We ran r2SCAN on Li2HfP2 (space group P-3m1) and found that its min. optical phonon freq. at Γ (imag. as negative) is 148.1 cm⁻¹.

We ran HSE06 on ordered Sn0.5Si0.5O2 (space group Pnc2) and found that its min. optical phonon freq. at Γ (imag. as negative) is 151.2 cm⁻¹.